Computed values

With HSE06 + spin-orbit coupling, we obtain for In0.9375Al0.0625As0.125P0.875/In0.625Al0.375As0.875P0.125 on InP(001) a CBO (In0.625Al0.375As0.875P0.125 − In0.9375Al0.0625As0.125P0.875) of 0.069 eV, a VBO (In0.9375Al0.0625As0.125P0.875 − In0.625Al0.375As0.875P0.125) of -0.171 eV, a theoretical band gap of In0.9375Al0.0625As0.125P0.875 of 1.362 eV and a theoretical band gap of In0.625Al0.375As0.875P0.125 of 1.259 eV.
Calculations on AlAsSb (Sb content 25%)/InGaAs (In content 62.5%) on In0.625Ga0.375As(001) with HSE06 + spin-orbit coupling yield a CBO (In0.625Ga0.375As − AlAs0.75Sb0.25) of -0.793 eV, a VBO (AlAs0.75Sb0.25 − In0.625Ga0.375As) of -0.135 eV, a theoretical band gap of AlAs0.75Sb0.25 of 1.448 eV and a theoretical band gap of In0.625Ga0.375As of 0.520 eV.
With HSE06 + spin-orbit coupling, we obtain for In0.6875Ga0.3125As0.1875P0.8125/GaAsP (P content 50%) on GaAs(001) a CBO (GaAs0.5P0.5 − In0.6875Ga0.3125As0.1875P0.8125) of 0.387 eV, a VBO (In0.6875Ga0.3125As0.1875P0.8125 − GaAs0.5P0.5) of -0.0912 eV, a theoretical band gap of In0.6875Ga0.3125As0.1875P0.8125 of 1.44 eV and a theoretical band gap of GaAs0.5P0.5 of 1.73 eV.
Calculations on Al0.125Ga0.875As/In0.25Al0.75P on GaAs(001) with HSE06 + spin-orbit coupling yield a CBO (In0.25Al0.75P − Al0.125Ga0.875As) of -0.151 eV, a VBO (Al0.125Ga0.875As − In0.25Al0.75P) of 0.761 eV, a theoretical band gap of Al0.125Ga0.875As of 1.44 eV and a theoretical band gap of In0.25Al0.75P of 2.05 eV.
With HSE06 + spin-orbit coupling, we obtain for Al0.8125Ga0.1875As0.25Sb0.75/InAsSb (Sb content 25%) on GaSb(001) a CBO (InAs0.75Sb0.25 − Al0.8125Ga0.1875As0.25Sb0.75) of -1.18 eV, a VBO (Al0.8125Ga0.1875As0.25Sb0.75 − InAs0.75Sb0.25) of -0.0865 eV, a theoretical band gap of Al0.8125Ga0.1875As0.25Sb0.75 of 1.32 eV and a theoretical band gap of InAs0.75Sb0.25 of 0.0587 eV.